Calculated properties

KNaGe2As2 (P3m1) / LAK / hole effective mass (harmonic mean over directions): 0.335 m0
ScAlO3 (R-3c) / r²SCAN / hole effective mass (harmonic mean over directions): 0.937 m0
monoclinic PbZrCaBaO6 (#8), 1/1 superlattice / r²SCAN (remark: doubtful: two programs disagree under PBEsol) / hole effective mass (harmonic mean over directions): 1.103 m0
tetragonal CaNaP (#129) / LDA (remark: doubtful) / hole effective mass (harmonic mean over directions): 3.671 m0